r²SCAN run on La₂CoSi₃ (space group Fmmm, No. 69) finished: ΔEf = -0.73 eV per atom
r2SCAN+U run on K2Fe(SO4)2·2H2O (space group P-1) finished: ΔEf = -1.66 eV per atom
HSE06 run on HgGa2S2Se2 (space group C2) finished: ΔEf = -0.65 eV per atom
r²SCAN run on Ba₄Ce₃O₁₀ (space group I4/mmm, No. 139) finished: ΔEf = -3.32 eV per atom
HSE06 run on Zn3TeS2 (space group Cc) finished: ΔEf = -0.81 eV per atom
HSE06 run on cuprous oxide (space group Cmcm, No. 63) (remark: doubtful: it includes the strain energy of another functional's geometry) finished: ΔEf = -0.40 eV per atom [measured: Cu2O (Pn-3m): formation enthalpy -170.8 kJ/mol (298 K)]
r²SCAN run on Sr2Au5Ga3 (space group Ibam) finished: ΔEf = -0.62 eV per atom
r²SCAN run on K4ReO5 (space group I4) finished: ΔEf = -1.79 eV per atom
r2SCAN+rVV10 run on InₓGa₁₋ₓP (x = 0.246) (space group F4̄3m, No. 216), substitutionally disordered alloy finished: ΔEf = -0.46 eV per atom
GGA-PBEsol run on Sc₃AlGeO₈ (space group Cm, No. 8) finished: ΔEf = -2.97 eV per atom
r2SCAN-L run on Cu₃RhAl₄ (space group Im3̄m, No. 229) finished: ΔEf = -0.42 eV per atom
HSE06 run on Mg₂Zn₃Se₄Te (space group Imm2, No. 44) finished: ΔEf = -1.00 eV per atom
HSE06 run on Mg4NiTl (space group I422) finished: ΔEf = -0.04 eV per atom
r²SCAN run on Ti₂Fe₂IrPtAl₂ (space group P4̄m2, No. 115) finished: ΔEf = -0.77 eV per atom
r²SCAN run on Sr₃In (space group Immm, No. 71) finished: ΔEf = -0.25 eV per atom
r2SCAN+rVV10 run on TiAgAu₂P₅ (space group Pmmm, No. 47) finished: ΔEf = -0.19 eV per atom
r2SCAN+rVV10 run on NaAg₅Cl₁₂ (space group P1̄, No. 2) finished: ΔEf = -0.70 eV per atom
r2SCAN+rVV10 run on Sr₂CdIn₃ (space group P3m1, No. 156) finished: ΔEf = -0.55 eV per atom
r²SCAN run on Sr₄AgAu (space group P4/mmm, No. 123) finished: ΔEf = -0.31 eV per atom
r²SCAN run on Sc₁₂Ni₅Sb (space group Immm, No. 71) finished: ΔEf = -0.44 eV per atom
r²SCAN run on VMnP (space group Pnma, No. 62) finished: ΔEf = -0.75 eV per atom
r2SCAN+rVV10 run on SrSn₂S₃ (space group P2₁/c, No. 14) finished: ΔEf = -1.13 eV per atom
r²SCAN run on AgCuSnSe₄ (space group Imma, No. 74) finished: ΔEf = -0.20 eV per atom
PET-OMat-S (machine-learned potential) run on MnCu₂Pt₂Pd₄ (space group Imm2, No. 44) finished: ΔEf = -0.18 eV per atom